Calculated properties

r2SCAN gives interfacial Al_Si in the C49-TiSi$_2$(021)/Si(110) contact (1.19×10¹⁴ per cm²) (remark: an idealized interface; this method failed its lab check) a ΔΦ$_{Bn}$ (doped − undoped) of 0.11 eV.